Calculated properties

* CrVO2F in Cc: r²SCAN+rVV10 unit cell volume (20 atoms) 210.2 Å³
* Li3Zn in P4/mmm: hybrid DFT (HSE06) (remark: doubtful: it relaxed to a cell whose proportions differ from the given one's by over 8%) volume of the conventional unit cell 70.09 Å³, number of atoms in the cell 4
* Sc7AlN8 in P4/mmm: PBE0 volume of the unit cell 175.7 Å³, number of formula units Z 1
* AgAlF6 in R-3: r²SCAN+D3(BJ)-ATM volume of the conventional unit cell (hexagonal axes) 279.3 Å³, number of atoms in the cell 24
* Ca2Mg4SSe5 in P-1: DFT (LDA) unit cell volume 255.7 Å³, number of formula units Z 1
* SbAlNP in P3m1: DFT (LDA) volume of the unit cell (8 atoms) 146.2 Å³
* SrCa3Se4 in Pm-3m: r²SCAN+rVV10 unit cell volume 216.6 Å³, number of formula units Z 1
* Ba2CoNaN in P4/mmm: DFT-PBEsol unit-cell volume (Z = 1) 120.7 Å³
* bismuth oxysulphide in P-3m1: DFT (r2SCAN) volume of the unit cell (5 atoms) 92.57 Å³, volume per atom 18.51 Å³
* Cu2ZnHfSe4 in I-42m: MACE-MPA-0 (machine-learned potential) unit cell volume (Z = 2) 378.8 Å³
* TaNiAl2 in I-4m2: DFT-PBE conventional cell volume (Z = 2) 118.4 Å³
* Mo4Al3SiGe4 in Imm2: DFT (r2SCAN) cell volume 354.9 Å³, number of formula units Z 2
* Sc3CO2 in C2/c: DFT (r2SCAN) unit cell volume (24 atoms) 277.4 Å³
* Li4CrGeO6 in C2: r²SCAN+U unit-cell volume 201.8 Å³, number of formula units Z 2, volume per atom 8.410 Å³
* KAlTe2 in P42/m: SevenNet-l3i5+D3(BJ) (machine-learned potential) unit cell volume (Z = 2) 364.3 Å³
* InAgO in C2/m: DFT-PBE cell volume V 471.5 Å³, number of atoms in the cell 24
* Au3AsS3 in R3c: PET-MAD-S 1.6 (machine-learned potential) conventional cell volume (hexagonal axes, Z = 6) 930.7 Å³
* SrPd5H6 in P3m1: DFT (r2SCAN) unit cell volume (12 atoms) 135.0 Å³
* lead monosulfide in F-43m: BLYP cell volume V 309.9 Å³, number of atoms in the cell 8, volume per atom 38.74 Å³
* Sc2GeSe in R-3m: DFT (r2SCAN) cell volume V (hexagonal axes, Z = 3) 250.8 Å³
* rock salt cadmium monoxide: HSEsol unit cell volume (Z = 4) 100.9 Å³
* Hf6RhTe2 in P-62m: DFT (r2SCAN) cell volume V (9 atoms) 188.0 Å³
* Ca3Pt7B2 in R-3m: DFT (r2SCAN) volume of the unit cell (hexagonal axes, 36 atoms) 593.6 Å³
* HfZr3O8 in P-4m2: PET-MAD-S 1.6 (machine-learned potential) volume of the unit cell 135.1 Å³, number of atoms in the cell 12
* LiSrSb in Pnma: optB86b-vdW conventional cell volume 322.4 Å³, number of formula units Z 4, volume per atom 26.87 Å³
* nickel monogermanide in P6/mmm: DFT-PBE volume of the conventional unit cell (Z = 3) 86.35 Å³
* ordered Cd0.625Zn0.375S0.875Se0.125 in P3m1: DFT-PBE cell volume V 388.2 Å³, number of atoms in the cell 16
* Rh5Cu2 in Immm: DFT-PBEsol conventional cell volume (Z = 2) 181.9 Å³
* Na5Co2H13 in Amm2: DFT-PBE unit cell volume (40 atoms) 395.6 Å³
* Sr3CoFe2O6 in P4/mmm: SevenNet-l3i5 (machine-learned potential) volume of the conventional unit cell 171.1 Å³, number of atoms in the cell 12
* TaSeS in P3m1: PBE+D3(BJ) volume of the conventional unit cell 59.28 Å³, number of atoms in the cell 3
* half-Heusler MnPtSn: hybrid DFT (HSE06) volume of the conventional unit cell 243.9 Å³, number of atoms in the cell 12, volume per atom 20.32 Å³